PBEsol predicts that chalcopyrite LiGaSe2 has a unit-cell volume of 372.9 Å³, a number of formula units Z of 4 and a volume per atom of 23.30 Å³. MACE-MPA-0 (machine-learned potential) gives rhombohedral Ga7N3As4 (R3m) a conventional cell volume (hexagonal axes, Z = 3) of 766.3 Å³. r2SCAN predicts that orthorhombic CsInSe (Cmcm) has a volume of the unit cell of 472.1 Å³ and a number of atoms in the cell of 12. r2SCAN gives La2Y3LiS8 (P1) a unit cell volume of 306.8 Å³, a number of atoms in the cell of 14 and a volume per atom of 21.91 Å³. r2SCAN predicts that tetragonal CaIr2In7 (I4/mmm) has a conventional cell volume of 455.5 Å³, a number of atoms in the cell of 20 and a volume per atom of 22.78 Å³. r2SCAN+D3(BJ)-ATM predicts that hexagonal LiICl2 (P6_3/mmc) has a unit-cell volume (Z = 2) of 213.3 Å³. r2SCAN+D4 predicts that tetragonal Cs2PdSe8 (I4_1/acd) has a unit cell volume of 2957 Å³, a number of formula units Z of 8 and a volume per atom of 33.60 Å³. r2SCAN gives orthorhombic ordered Mg0.4Zn0.6O (Imm2) a unit-cell volume (20 atoms) of 236.0 Å³. r2SCAN gives beta-Sn (I4_1/amd) a unit cell volume of 110.3 Å³ and a number of atoms in the cell of 4. HSE12s predicts that tetragonal Ta3MnRh4 (I4/mmm) has a cell volume V (16 atoms) of 244.1 Å³. r2SCAN+rVV10 predicts that monoclinic YAcF6 (P2_1/m) has a cell volume (16 atoms) of 217.8 Å³ and a volume per atom of 13.61 Å³. HSE12s gives Pt4Zn6LiAu (I4/mmm) a cell volume (Z = 2) of 349.2 Å³. PBEsol predicts that orthorhombic Zn3STe2 (Imm2) has a unit cell volume (12 atoms) of 296.6 Å³ and a volume per atom of 24.71 Å³. HSE06 gives tetragonal Co2B (I4/mcm) (remark: doubtful) a cell volume (12 atoms) of 104.1 Å³. PBEsol predicts that monoclinic FeMnB8 (P2/m) has a unit cell volume of 71.12 Å³, a number of formula units Z of 1 and a volume per atom of 7.112 Å³. PBEsol predicts that orthorhombic VWCN (Pmn2_1) has a volume of the conventional unit cell (Z = 2) of 75.19 Å³. MACE-MPA-0+D3(BJ) (machine-learned potential) gives rhombohedral InGaO3 (R3) a unit cell volume (hexagonal axes) of 351.3 Å³ and a number of formula units Z of 6. r2SCAN predicts that Eu2Si2O7 (Pnma) has a unit cell volume of 591.4 Å³ and a number of formula units Z of 4. PBE predicts that TiTa2Ru3 (P-3m1) has a unit cell volume of 93.30 Å³, a number of atoms in the cell of 6 and a volume per atom of 15.55 Å³. PBEsol gives trigonal Mn2RuC6P6 (P-31m) a cell volume of 284.3 Å³ and a number of atoms in the cell of 15. PBEsol gives tetragonal ZrGeO4 (P4/nbm) a volume of the conventional unit cell of 123.1 Å³ and a number of atoms in the cell of 12. PBEsol predicts that rhombohedral Mo2Si5C7 (R3m) has a volume of the unit cell (hexagonal axes, 42 atoms) of 460.6 Å³. PET-OMAD-S (machine-learned potential) predicts that Zr2MoN3 (P-3m1) has a volume of the unit cell (Z = 1) of 66.54 Å³. HSE06 gives triclinic Cu2InAlSe3S (P1) a volume of the unit cell of 180.0 Å³, a number of formula units Z of 1 and a volume per atom of 22.50 Å³. r2SCAN predicts that rhombohedral ZrTi3N4 (R-3m) has a unit-cell volume (hexagonal axes) of 242.9 Å³, a number of formula units Z of 3 and a volume per atom of 10.12 Å³. PET-OMat-S (machine-learned potential) gives tetragonal TaNb2Mn3 (P4/mmm) a unit cell volume of 86.61 Å³ and a number of atoms in the cell of 6. PBEsol gives orthorhombic Lu3ScSe3O4 (Amm2) a unit-cell volume of 357.5 Å³ and a number of atoms in the cell of 22. PET-OMat-S+D3(BJ) (machine-learned potential) predicts that HfS3 (P21/m) has a cell volume V of 158.4 Å³ and a number of atoms in the cell of 8. r2SCAN gives trigonal Ti3Te2O12 (P321) a cell volume (51 atoms) of 592.6 Å³. r2SCAN predicts that monoclinic MgBiSe2Br (C2/m) has a unit cell volume (Z = 4) of 535.5 Å³. PBEsol predicts that HfNbPd4 (Pmmm) has a cell volume V of 96.16 Å³ and a number of atoms in the cell of 6. MACE-MPA-0 (machine-learned potential) predicts that tetragonal ordered CaZr0.5Hf0.5O3 (P4/mmm) has a cell volume V (10 atoms) of 141.1 Å³.